DFT results

crystal, symmetry, method, remark, result
Ba2HoAuO6, Fm-3m, DFT-PBE, 4f moments left out, net magnetic moment 0.00 μB per formula unit
tetragonal Ni5Cu, No. 123, PBEsol+SOC, -, magnetic moment 2.78 μB per formula unit
triclinic HfSbSiSe6, No. 2, r²SCAN+rVV10, -, magnetic moment 0.00 μB per formula unit
VO2F, Cc, r²SCAN+U, -, net magnetic moment 0.00 μB per formula unit
Na2SiH6, P-3m1, DFT-r2SCAN, -, net magnetic moment 0.00 μB/formula unit
Nb2MoO6(SeO3)(SeO4), C2, HSE06+D3, -, total spin moment 0.00 μB per formula unit
NiMn2SnO6, R3, WC, another spin order may be lower, magnetic moment 6.0 μB/formula unit
tetragonal PdTl2, No. 140, DFT-r2SCAN, -, total spin moment per formula unit 0.00 μB
NaTaWO6, R3, DFT-r2SCAN, -, total magnetic moment 0.00 μB per formula unit
tetragonal YPt3Ge, No. 99, DFT-r2SCAN, -, net moment 0.00 μB/formula unit
cubic VPtSi, No. 216, SCAN, another spin order may be lower, magnetic moment per formula unit 1.00 μB
PtTeCl, P21/c, r²SCAN+D4, -, total spin moment 0.00 μB/formula unit
tetragonal Zr2VPdN, No. 123, DFT-r2SCAN, -, total magnetic moment per formula unit 0.00 μB
monoclinic LiSiON, No. 9, DFT-HSE06, -, net moment 0.00 μB per formula unit
tetragonal InAl2N3, No. 136, DFT-r2SCAN, -, magnetic moment per formula unit 0.00 μB
Ag2CdSiSe2S2, C2, r²SCAN+rVV10, -, net magnetic moment 0.00 μB/formula unit
tetragonal ZnAl2SnN4, No. 121, DFT-r2SCAN, -, magnetic moment per formula unit 0.00 μB
Cu2InGaO5, P63/mmc, DFT-PBE, another spin order may be lower, magnetic moment 1.94 μB per formula unit
AgCdGaS3, Cm, r²SCAN+rVV10, -, net moment per formula unit 0.00 μB
L12 MnNi3, Pm-3m, DFT-PBEsol, -, total spin moment 4.65 μB per formula unit
tetragonal LuMo3, No. 129, DFT-r2SCAN, -, net magnetic moment 0.00 μB per formula unit
rhombohedral Ca2Rh3P, No. 166, DFT-r2SCAN, -, magnetic moment 0.00 μB per formula unit
hexagonal Th7Ni3, No. 186, DFT-r2SCAN, -, net magnetic moment 0.00 μB per formula unit
tetragonal CdZnO2, No. 92, DFT-HSE06, -, magnetic moment 0.00 μB/formula unit
rhombohedral Cu4Co8Sn3Si, No. 166, vdW-DF2, -, net moment 0.31 μB/formula unit
ScFeC2, P4/nmm, DFT-r2SCAN, -, net moment per formula unit 0.00 μB
monoclinic Na2LiScO2(N3)2, No. 8, r²SCANh, -, magnetic moment 0.00 μB per formula unit
monoclinic Na3Li2NbO4(O2), No. 15, DFT-r2SCAN, -, magnetic moment 0.00 μB per formula unit
tetragonal InGaBi2, No. 129, r²SCAN+rVV10, -, total spin moment per formula unit 0.00 μB
tetragonal Co6FeNi7, No. 123, DFT-PBE, another spin order may be lower, magnetic moment 17.68 μB per formula unit
triclinic CsInHf2O6, No. 2, r²SCAN+rVV10, -, magnetic moment 0.00 μB/formula unit
rhombohedral ScCrAs2, No. 166, DFT-HSE06, -, total magnetic moment 2.91 μB per formula unit